DFT results

compound, symmetry, method, C11 [GPa], C12 [GPa], C13 [GPa], C22 [GPa], C23 [GPa], C33 [GPa]
V(BF4)2, C2/c, r²SCAN+U, 70.4, 29.4, 4.4, 17.7, -0.4, 35.6